DFT results

IrBrCl2 (space group C2/m) by r²SCAN+rVV10 shifted to the HSE06 gap => onset of direct absorption at 1 per μm 3.20 eV, calculated onset above band gap 0.24 eV, onset of direct absorption at 10 per μm 3.37 eV, direct absorption at 589 nm 0.00 per μm, efficiency of an ideal solar cell 0.5 μm thick by direct absorption 2.6 %
Ag$_2$C$_2$O$_5$ (space group #1) by r²SCAN shifted to the HSE06 gap => onset of direct absorption at 1 per μm 4.30 eV, calculated onset above band gap 0.70 eV, onset of direct absorption at 10 per μm 5.84 eV, direct absorption at 589 nm 0.00 per μm, efficiency of an ideal solar cell 0.5 μm thick by direct absorption 0.2 %
C10H20Cl2N2O2Si2 (space group P21/c) by r²SCAN+rVV10 shifted to the HSE06 gap => onset of direct absorption at 1 per μm 5.97 eV, calculated onset above band gap 0.04 eV, onset of direct absorption at 10 per μm 6.04 eV, direct absorption at 589 nm 0.00 per μm, efficiency of an ideal solar cell 0.5 μm thick by direct absorption 0.0 %
Rb$_2$Bi$_2$(SeO$_3$)$_3$F$_2$ (space group #8) by r²SCAN shifted to the HSE06 gap => onset of direct absorption at 1 per μm 4.90 eV, calculated onset above band gap 0.37 eV, onset of direct absorption at 10 per μm 5.07 eV, direct absorption at 589 nm 0.00 per μm, efficiency of an ideal solar cell 0.5 μm thick by direct absorption 0.0 %